When antifluorite Rb2Se in Fm-3m, #225 is calculated with r2SCAN+rVV10, the rms displacement along one axis at 0 K (Rb) is 0.057 Å and the rms displacement along one axis at 0 K (Se) is 0.053 Å. We ran DFT-r2SCAN on orthorhombic Sr3Co2Sn7 in Cmmm, #65 and found that its net moment is 0.00 μB/atom. We ran r2SCAN with HSE06 band edges on Hf on Na's site in NaHf2(AsO4)3 in R-3c (in the growth that favours it most) and found that its formation energy with Fermi level at valence band top (charge +3) is -4.26 eV, its formation energy with Fermi level at valence band top (charge +2) is -1.24 eV, its formation energy with Fermi level at valence band top (charge 0) is 5.33 eV and its formation energy with Fermi level at valence band top (charge -1) is 8.50 eV. We ran r2SCAN+U on tetragonal GdYCr2O8 in I-4m2, #119 and found that its mean electron mass is 5.30 m_e. When rhombohedral NaLi2RhCl6 in R3, #146 is calculated with DFT-r2SCAN, the electron mass (in the ab plane) is 7.3 m_e and the electron mass (along c) is 5.0 m_e. When C4H7O3N in Pc is calculated with r2SCAN+rVV10, the field gradient Vzz (N) is -5.42 ×10²¹ V/m², the field gradient's asymmetry (N) is 0.38, the quadrupole coupling size (N) is 2.68 MHz and the highest NQR line (N) is 2.26 MHz. When rhombohedral YBiTe3 in R3m, #160 is calculated with r2SCAN+rVV10, the energy of the cheapest swap of two unlike atoms is 0.05 eV. We ran DFT-PBEsol on Sr2MoWO8 in I-4m2 and found that its mean electron mass is 1.26 m_e.